DFT (PBEsol) gives BaRhZn2 in R-3m a unit cell volume (hexagonal axes, Z = 3) of 272.7 Å³ and a volume per atom of 22.73 Å³.